Computed values

| Formula | Symmetry | System | Functional | Ir isomer shift δ (vs. Ir metal) [mm/s] |
|---|---|---|---|---|
| yttrium iridium copper silicide YIrCuSi2 | I-4m2 | 193Ir Mössbauer spectrum | r2SCAN | 0.35 |
| calcium iridium silicide CaIr2Si2 | I4/mmm | 193Ir Mössbauer spectrum | r2SCAN | -0.09 |
| intermetallic La3IrPt2Sn3 | P-62m | 193Ir Mössbauer spectrum | r2SCAN | -0.10 |
| Y3Mg3IrPd2 | P-62m | 193Ir Mössbauer spectrum | r2SCAN | 1.82 |
| intermetallic Ca2IrPt3Sn4 | P-4m2 | 193Ir Mössbauer spectrum | r2SCAN | -0.93 |